monoclinic RbLiSO4 (space group #14) | DFT-r2SCAN | elastic constant (C46) 0.2 GPa
monoclinic La6BiAs5 (lanthanum bismuth arsenide) (space group #12) | r2SCAN+rVV10 | plasma frequency 0.59 eV | rms Fermi velocity 3.18 ×10⁵ m/s | resistivity times mean free path 486 ×10⁻¹⁶ Ω m² | lowest plasma frequency 0.58 eV | highest plasma frequency 0.60 eV | resistivity times mean free path along best axis 480 ×10⁻¹⁶ Ω m²